First-principles data

According to r2SCAN+D4, α-BeH2 (Ibam) has a volume of the conventional unit cell of 274.7 Å³ and a number of formula units Z of 12.
According to DFT-PBEsol, Cd3Pb5O8 (Cm) has a cell volume of 551.9 Å³, a number of atoms in the cell of 32 and a volume per atom of 17.25 Å³.
According to SG4, TiV2N (P4/nmm) has a volume of the conventional unit cell (Z = 2) of 91.39 Å³ and a volume per atom of 11.42 Å³.
At the DFT-r2SCAN level, LuRhH3 (lutetium rhodium hydride) (Pm-3m) shows a unit cell volume of 46.65 Å³ and a number of atoms in the cell of 5.
At the DFT-PBEsol level, Sc2RuCu (Fm-3m) shows a unit cell volume (Z = 4) of 257.5 Å³.
At the r2SCAN+rVV10 level, C13H17ClN4O (P-1) shows a unit cell volume of 690.5 Å³ and a number of formula units Z of 2.
At the DFT-r2SCAN level, ZnAl2SiO6 (Imma) shows a conventional cell volume of 751.2 Å³ and a number of formula units Z of 8.
At the DFT-PBEsol level, CoPtCu3Al3 intermetallic (P4mm) shows a unit cell volume (8 atoms) of 99.81 Å³ and a volume per atom of 12.48 Å³.
At the DFT-PBEsol level, TiVCr2N4 (Pmmm) (remark: doubtful: it relaxed to a cell whose proportions differ from the given one's by over 8%) shows a unit cell volume (8 atoms) of 69.61 Å³.
According to DFT-PBEsol, MnPd2Al intermetallic (P4/mmm) (remark: not the ground state) has a volume of the unit cell (4 atoms) of 56.44 Å³.
According to rev-vdW-DF2, CaRhN (calcium rhodium nitride) (P4/mmm) has a cell volume of 47.93 Å³ and a number of atoms in the cell of 3.
According to DFT-r2SCAN, Cu2InScO4 (C2/m) has a volume of the conventional unit cell (16 atoms) of 213.2 Å³.
According to GAM, LaNiGa5 intermetallic (P4/mmm) has a unit cell volume of 134.1 Å³ and a number of atoms in the cell of 7.
According to DFT-r2SCAN, Sc3Pt2Al intermetallic (Immm) has a unit cell volume (12 atoms) of 227.7 Å³.
According to DFT-HSE06, IrCo5 intermetallic (P-62m) (remark: doubtful: it relaxed to a cell whose proportions differ from the given one's by over 8%) has a cell volume of 72.58 Å³, a number of formula units Z of 1 and a volume per atom of 12.10 Å³.
According to r2SCAN+rVV10, ZnP2 (zinc phosphide) (Pna21) has a conventional cell volume of 233.5 Å³, a number of atoms in the cell of 12 and a volume per atom of 19.46 Å³.
At the DFT-r2SCAN level, tetragonal PbTiO3 (P4mm) shows a conventional cell volume (5 atoms) of 65.18 Å³.
According to PET-OMat-S (machine-learned potential), Ba2Rh2Zn (R-3m) has a unit cell volume (hexagonal axes, 15 atoms) of 519.4 Å³ and a volume per atom of 34.63 Å³.
At the DFT (LDA) level, SrCaMgPAs (Cmc21) shows a unit cell volume of 488.1 Å³ and a number of formula units Z of 4.
At the DFT-PBEsol level, In3BiTa4O16 (indium bismuth tantalum oxide) (P1) shows a unit cell volume of 298.3 Å³ and a number of atoms in the cell of 24.
According to PET-OMat-S (machine-learned potential), PbSiCSn (P3m1) has a volume of the conventional unit cell (Z = 2) of 167.5 Å³.
At the SevenNet-l3i5 (machine-learned potential) level, ScLa2 intermetallic (C2/c) shows a volume of the conventional unit cell of 394.2 Å³ and a number of formula units Z of 4.
At the DFT-r2SCAN level, SrW4Ge (Pmma) shows a cell volume of 1508 Å³, a number of atoms in the cell of 72 and a volume per atom of 20.94 Å³.
According to DFT-r2SCAN, Sr3TiV2O9 (P-3m1) has a unit-cell volume (Z = 1) of 172.8 Å³.